Computed values

| Compound | Space group | Theory | Remark | Result |
|---|---|---|---|---|
| Co4Ga3Pb | R-3m | r²SCAN | - | total spin moment 0.00 μB per formula unit |
| Y2TiNbSi2 | P-4m2 | PBEsol | doubtful: two programs disagree under PBEsol | net moment 0.47 μB/formula unit |
| Sc3FeO6 | Cmc21 | HSE06 | not the ground state | magnetic moment per formula unit 5.0 μB |
| CNBr | Pmmn | r2SCAN+D4 | - | total spin moment 0.00 μB per formula unit |
| Mn2BiSb | P-6m2 | r²SCAN | - | net moment per formula unit 7.69 μB |
| CsK2Br3 | Cmcm | r2SCAN+rVV10 | - | magnetic moment 0.00 μB per formula unit |
| Ba2InBS5 | Cm | r²SCAN | - | net moment 0.00 μB per formula unit |
| Ba4Y2Cu6O13 | Pmmm | r²SCAN | - | net magnetic moment 0.00 μB per formula unit |